Calculated properties

Q: What does DFT-PBEsol give for LiInO in P4/mmm?
A: The conventional cell volume is 39.64 Å³, the number of atoms in the cell is 3 and the volume per atom is 13.21 Å³.

Q: What does r²SCAN+rVV10 give for ZrScSb2 in R-3m?
A: The conventional cell volume (hexagonal axes) is 297.7 Å³ and the number of atoms in the cell is 12.

Q: What does r²SCAN+SOC give for HfYLa2 in Pmmm?
A: The conventional cell volume is 125.4 Å³ and the number of atoms in the cell is 4.

Q: What does DFT-r2SCAN give for Ti4ON3 in Pm-3m?
A: The conventional cell volume (Z = 1) is 76.08 Å³.